DFT results

r2SCAN+rVV10 run on monoclinic MnFe₂Te₃ (P2₁/m) finished: density of states at the Fermi energy = 0.45 per eV per atom
r²SCAN run on tetragonal HfTaSn (I4/mmm) finished: density of states at the Fermi energy = 0.43 per eV per atom
r²SCAN run on tetragonal Ta₄VGe₃ (I4/mcm) finished: density of states at the Fermi energy = 0.35 per eV per atom
r²SCAN run on orthorhombic Hf₂ZrFe₄Si₄ (Immm) finished: density of states at the Fermi energy = 0.44 per eV per atom
r²SCAN run on tetragonal CaHf₂Ir₃ (P4/mmm) finished: density of states at the Fermi energy = 0.42 per eV per atom
r²SCAN run on monoclinic La₄Ag₃Au (Pm) finished: density of states at the Fermi energy = 0.65 per eV per atom
r²SCAN run on YZrGa4 (Immm) finished: density of states at the Fermi energy = 0.31 per eV per atom
r²SCAN run on orthorhombic La₃Tl₂Sn₅ (Cmmm) finished: density of states at the Fermi energy = 0.56 per eV per atom
r²SCAN run on triclinic Mg₂Ga₅Al₂ (P-1) finished: density of states at the Fermi energy = 0.34 per eV per atom
r²SCAN run on tetragonal Mg₂Ag₉In (P4/mmm) finished: density of states at the Fermi energy = 0.24 per eV per atom
r²SCAN run on monoclinic Y₃Pt₄Ge₁₃ (Cc) finished: density of states at the Fermi energy = 0.24 per eV per atom
r²SCAN run on La3Ni3In8 (C2/m) finished: density of states at the Fermi energy = 0.52 per eV per atom